Calculated properties

formula	space group	theory	conventional cell volume [Å³]	number of atoms in the cell
Rb2MgZnH6	Fm-3m, #225	PET-MAD-S 1.6 (machine-learned potential)	515.2	40